Simulation summary

Y2Pd4GeSi3 (P-4m2) | DFT (r2SCAN) | C_abs/V of a small sphere in water (400–700 nm): 25 μm²/μm³ | C_abs/V of a small sphere in water (700–1350 nm): 6.3 μm²/μm³
LaIrSn2 (Immm, #71) | DFT (r2SCAN) | C_abs/V of a small sphere in water (400–700 nm): 13 μm²/μm³ | C_abs/V of a small sphere in water (700–1350 nm): 6.9 μm²/μm³
Ta2Ni2Pt (P4/mbm) | DFT (r2SCAN) | C_abs/V of a small sphere in water (400–700 nm): 8.6 μm²/μm³ | C_abs/V of a small sphere in water (700–1350 nm): 4.8 μm²/μm³
La2PtAg (P4/mmm, #123) | DFT (r2SCAN) | C_abs/V of a small sphere in water (400–700 nm): 22 μm²/μm³ | C_abs/V of a small sphere in water (700–1350 nm): 10 μm²/μm³
SiSe2F5 (C2/m, #12) | r2SCAN+rVV10 | C_abs/V of a small sphere in water (400–700 nm): 1.6 μm²/μm³ | C_abs/V of a small sphere in water (700–1350 nm): 6.9 μm²/μm³
Y2Cu3Sn6 (I4mm, #107) | DFT (r2SCAN) | C_abs/V of a small sphere in water (400–700 nm): 14 μm²/μm³ | C_abs/V of a small sphere in water (700–1350 nm): 4.6 μm²/μm³
La6InGa5 (Immm, #71) | DFT (r2SCAN) | C_abs/V of a small sphere in water (400–700 nm): 16 μm²/μm³ | C_abs/V of a small sphere in water (700–1350 nm): 3.4 μm²/μm³
Ta2Nb5W (I4/mmm, #139) | DFT (r2SCAN) | C_abs/V of a small sphere in water (400–700 nm): 13 μm²/μm³ | C_abs/V of a small sphere in water (700–1350 nm): 5.1 μm²/μm³
Sr2Sc2Ge2O (I4/mmm, #139) | DFT (r2SCAN) | C_abs/V of a small sphere in water (400–700 nm): 15 μm²/μm³ | C_abs/V of a small sphere in water (700–1350 nm): 5.0 μm²/μm³
LaSbOTe2 (P4/nmm, #129) | r2SCAN+rVV10 | C_abs/V of a small sphere in water (400–700 nm): 25 μm²/μm³ | C_abs/V of a small sphere in water (700–1350 nm): 4.2 μm²/μm³
MgNi3B (Pm-3m, #221) | DFT (r2SCAN) | C_abs/V of a small sphere in water (400–700 nm): 22 μm²/μm³ | C_abs/V of a small sphere in water (700–1350 nm): 5.2 μm²/μm³
TaMn2Pt (P4/mmm, #123) | DFT (r2SCAN) | C_abs/V of a small sphere in water (400–700 nm): 10 μm²/μm³ | C_abs/V of a small sphere in water (700–1350 nm): 3.6 μm²/μm³
Ca3AgGa (Cmcm, #63) | DFT (r2SCAN) | C_abs/V of a small sphere in water (400–700 nm): 42 μm²/μm³ | C_abs/V of a small sphere in water (700–1350 nm): 5.8 μm²/μm³
Hf3Ir2Sn3 (P-62m, #189) | DFT (r2SCAN) | C_abs/V of a small sphere in water (400–700 nm): 12 μm²/μm³ | C_abs/V of a small sphere in water (700–1350 nm): 4.2 μm²/μm³
NbWPt14 (P4/mmm, #123) | DFT (r2SCAN) | C_abs/V of a small sphere in water (400–700 nm): 9.5 μm²/μm³ | C_abs/V of a small sphere in water (700–1350 nm): 2.2 μm²/μm³
CuInGa (F-43m, #216) | DFT (r2SCAN) | C_abs/V of a small sphere in water (400–700 nm): 6.9 μm²/μm³ | C_abs/V of a small sphere in water (700–1350 nm): 3.9 μm²/μm³
MoAlB MAB phase | DFT (r2SCAN) | C_abs/V of a small sphere in water (400–700 nm): 6.8 μm²/μm³ | C_abs/V of a small sphere in water (700–1350 nm): 5.1 μm²/μm³
Ti2Ir3In (P4/mmm, #123) | DFT (r2SCAN) | C_abs/V of a small sphere in water (400–700 nm): 10 μm²/μm³ | C_abs/V of a small sphere in water (700–1350 nm): 3.6 μm²/μm³
Yb2Cu4As3 (P-62m, #189) | DFT (r2SCAN) | C_abs/V of a small sphere in water (400–700 nm): 10 μm²/μm³ | C_abs/V of a small sphere in water (700–1350 nm): 5.8 μm²/μm³
CaRu2SiAs (I4mm) | DFT (r2SCAN) | C_abs/V of a small sphere in water (400–700 nm): 16 μm²/μm³ | C_abs/V of a small sphere in water (700–1350 nm): 7.8 μm²/μm³
LuPdAl (P-62m, #189) | DFT (r2SCAN) | C_abs/V of a small sphere in water (400–700 nm): 20 μm²/μm³ | C_abs/V of a small sphere in water (700–1350 nm): 6.4 μm²/μm³
Ba2Pt4Ge3Bi (P-4m2) | DFT (r2SCAN) | C_abs/V of a small sphere in water (400–700 nm): 24 μm²/μm³ | C_abs/V of a small sphere in water (700–1350 nm): 5.5 μm²/μm³
SrAgAu10 (Pmmm, #47) | DFT (r2SCAN) | C_abs/V of a small sphere in water (400–700 nm): 24 μm²/μm³ | C_abs/V of a small sphere in water (700–1350 nm): 7.4 μm²/μm³
MgNi3Ge2 (P63/mmc) | DFT (r2SCAN) | C_abs/V of a small sphere in water (400–700 nm): 20 μm²/μm³ | C_abs/V of a small sphere in water (700–1350 nm): 6.1 μm²/μm³
Nb3GaC2 (P6_3/mmc, #194) | DFT (r2SCAN) | C_abs/V of a small sphere in water (400–700 nm): 12 μm²/μm³ | C_abs/V of a small sphere in water (700–1350 nm): 2.6 μm²/μm³
Rh8SnGe2 (Immm) | DFT (r2SCAN) | C_abs/V of a small sphere in water (400–700 nm): 13 μm²/μm³ | C_abs/V of a small sphere in water (700–1350 nm): 3.3 μm²/μm³
LaY2Ag6 (P6/mmm) | DFT (r2SCAN) | C_abs/V of a small sphere in water (400–700 nm): 34 μm²/μm³ | C_abs/V of a small sphere in water (700–1350 nm): 3.8 μm²/μm³
Nd3TiSb5 (P6_3/mcm, #193) | r2SCAN+rVV10 | C_abs/V of a small sphere in water (400–700 nm): 13 μm²/μm³ | C_abs/V of a small sphere in water (700–1350 nm): 4.5 μm²/μm³
Pt6CuSn (P4/mmm, #123) | DFT (r2SCAN) | C_abs/V of a small sphere in water (400–700 nm): 12 μm²/μm³ | C_abs/V of a small sphere in water (700–1350 nm): 4.3 μm²/μm³
LaRuC2 (Amm2) | DFT (r2SCAN) | C_abs/V of a small sphere in water (400–700 nm): 15 μm²/μm³ | C_abs/V of a small sphere in water (700–1350 nm): 4.7 μm²/μm³
YNiP (P63/mmc) | DFT (r2SCAN) | C_abs/V of a small sphere in water (400–700 nm): 21 μm²/μm³ | C_abs/V of a small sphere in water (700–1350 nm): 7.4 μm²/μm³
Nb4AuAl (Cmmm) | DFT (r2SCAN) | C_abs/V of a small sphere in water (400–700 nm): 13 μm²/μm³ | C_abs/V of a small sphere in water (700–1350 nm): 3.9 μm²/μm³